First-principles data

MoNb (Pm$\bar{3}$m, No. 221) | DFT (PBEsol) | unit cell volume (Z = 1): 32.55 Å³ | volume per atom: 16.28 Å³
anatase (TiO$_{2}$) | rev-vdW-DF2 | unit cell volume: 138.6 Å³ | number of formula units Z: 4
akimotoite (MgSiO$_{3}$) | PBE+D3 | unit cell volume (hexagonal axes): 265.5 Å³ | number of formula units Z: 6
In$_{2}$K$_{2}$IBr$_{5}$ (P1, No. 1) | r2SCAN+D3(BJ) | unit cell volume: 366.4 Å³ | number of atoms in the cell: 10
Bi2Fe4O9 (Pbam) | r2SCAN0 | unit cell volume: 402.0 Å³ | number of atoms in the cell: 30
Na$_{2}$CsF$_{3}$ (Immm, No. 71) | AM05 | unit cell volume (12 atoms): 215.2 Å³
In4Te2SeS (Cm) | PET-MAD-S 1.6+D3(BJ) (machine-learned potential) | unit cell volume: 499.8 Å³ | number of formula units Z: 2
PtNi$_{14}$Mn (Amm2, No. 38) | r2SCAN meta-GGA | unit cell volume: 355.2 Å³ | number of formula units Z: 2 | volume per atom: 11.10 Å³
K2NiF4-type SnBa$_{2}$O$_{4}$ | HSE06 hybrid DFT | unit cell volume: 228.7 Å³ | number of formula units Z: 2
SnGe (F-43m) | r2SCAN+rVV10 | unit cell volume: 228.1 Å³ | number of formula units Z: 4
BP (P-6m2) | r2SCAN+rVV10 | unit cell volume (4 atoms): 65.41 Å³ | volume per atom: 16.35 Å³
Al$_{10}$MoW (P312, No. 149) | DFT (PBEsol) | unit cell volume: 182.3 Å³ | number of formula units Z: 1